Calculated properties

According to optPBE-vdW, SrCaAg2Ga2 (P-3m1) has a D(E) averaged from about 0.2 eV below to about 0.2 eV above EF of 0.669 states/eV per atom, a Voigt–Reuss–Hill shear modulus of 20.42 GPa, a Hill-averaged Young's modulus of 52.87 GPa, a stiffness matrix element C11 of 86.23 GPa, a stiffness matrix element C12 of 36.66 GPa and a stiffness matrix element C13 of 29.95 GPa. According to PBEsol, GdCu2 (#74) has a D(E) averaged from about 0.2 eV below to about 0.2 eV above EF of 0.709 states/eV per atom, a spin polarization P close to the Fermi level of -13.71 % and a maximum spin magnetic moment on a single atom of 7.025 μB. At the r²SCAN level, Ta7Mo (#139) (+1.5% biaxial strain in the (001) plane, other dimensions held) shows a D(E) averaged from about 0.2 eV below to about 0.2 eV above EF of 1.178 states/eV per atom, a total energy per atom referenced to zero strain of 10.34 meV atom⁻¹ and an average in-plane stress (tensile positive) of 6.227 GPa. At the PBEsol level, Ge3InO (#63) shows a D(E) averaged from about 0.2 eV below to about 0.2 eV above EF of 0.368 states/eV per atom. At the PBEsol level, Mg4LaCd (#123) (remark: doubtful) shows a D(E) averaged from about 0.2 eV below to about 0.2 eV above EF of 0.496 states/eV per atom. According to TM, a two-dimensional (2D) nanosheet of americium oxybromide (+2.25% biaxial strain in its plane) (remark: doubtful) has a D(E) averaged from about 0.2 eV below to about 0.2 eV above EF of 1.372 states/eV per atom and a spin polarization P close to the Fermi level of 100 %. At the r2SCAN+SOC level, MoRuNiAl (#216) shows a D(E) averaged from about 0.2 eV below to about 0.2 eV above EF of 0.970 states/eV per atom, a maximum spin magnetic moment on a single atom of 0.637 μB and a largest magnitude of the atomic orbital moment μL of 0.050 μB. At the HSE06 level, Ca2PdAgP2 (#187) shows a D(E) averaged from about 0.2 eV below to about 0.2 eV above EF of 0.157 states/eV per atom.